DFT results

With DFT-r2SCAN, we obtain for Ni3FePt4 [P4/mmm] an elastic modulus C13 of 182.6 GPa, an elastic modulus C33 of 304.1 GPa, an elastic modulus C44 of 124.8 GPa, a largest single-site spin moment (m_max) of 3.304 Bohr magnetons, a Poisson's ratio from the Hill-averaged bulk and shear moduli of 0.315 and a longitudinal wave velocity of the polycrystalline aggregate of 4.774 km/s.
With DFT-PBEsol, we obtain for Cs2Na2Mg4Sb3As [I4mm] an elastic modulus C13 of 11.32 GPa, an elastic modulus C33 of 20.24 GPa, an elastic modulus C44 of 3.94 GPa, a Poisson's ratio from the Hill-averaged bulk and shear moduli of 0.290, a longitudinal wave velocity of the polycrystalline aggregate of 2.890 km/s and a transverse wave speed cT in a polycrystalline solid of 1.572 km/s.